{"formula": "Ca1 Mg1 Si1", "sg": "Pnma, orthorhombic", "xc": "LAK", "net magnetic moment [μB/formula unit]": 0.00}
{"formula": "Co1 Ge1 Mn1 Ni1", "sg": "F-43m, cubic", "xc": "DFT (PBEsol)", "net magnetic moment per formula unit [μB]": 4.49}
{"formula": "Al2 Fe1 N4 Sc1", "sg": "Pc, monoclinic", "xc": "DFT (r2SCAN)", "total spin moment [μB/formula unit]": 0.00}
{"formula": "TaNiAl", "sg": "Imma", "xc": "DFT (r2SCAN)", "remark": "the magnetic order is undecided", "magnetic moment [μB per formula unit]": 0.3}
{"formula": "Fe1 Ni2 Pd1", "sg": "P4/mmm, tetragonal", "xc": "MS1", "total spin moment [μB per formula unit]": 5.24}
{"formula": "Cl6 Mn1 Pb1", "sg": "C2/c, monoclinic", "xc": "r2SCAN+U+rVV10", "net moment [μB/formula unit]": 3.00}
{"formula": "Ag1 I6 Rb2 Rh1", "sg": "P-3m1, trigonal", "xc": "r2SCAN+rVV10", "magnetic moment [μB per formula unit]": 0.00}
{"formula": "Ca3PbH4", "sg": "P4/mmm", "xc": "DFT (r2SCAN)", "total spin moment [μB per formula unit]": 0.00}
{"formula": "I1 Mn1 O2 Sb1", "sg": "P2_1/m, monoclinic", "xc": "DFT (LDA)", "remark": "not the ground state", "total magnetic moment [μB/formula unit]": 5.0}
{"formula": "Ba12 Pd1 S28 Zn11 Zr2", "sg": "P1, triclinic", "xc": "HSEsol", "net moment [μB/formula unit]": 0.00}
{"formula": "Sb5 Sn3 Ti1", "sg": "Pma2, orthorhombic", "xc": "r2SCAN+rVV10", "net moment [μB/formula unit]": 0.00}
{"formula": "Ca1 Cu4 P2", "sg": "R-3m, rhombohedral", "xc": "r2SCAN+rVV10", "magnetic moment [μB/formula unit]": 0.00}